Crystal & Space group & Theory & Result \\
\hline
Ti$_3$Pt$_4$ & I4/mmm & r²SCAN & conventional cell volume 222.9 Å³; number of atoms in the cell 14; volume per atom 15.92 Å³ \\
Dy$_5$Co(BO$_3$)$_6$ & P$\bar{3}$ & r²SCAN & conventional cell volume (Z = 1) 333.0 Å³; volume per atom 11.10 Å³ \\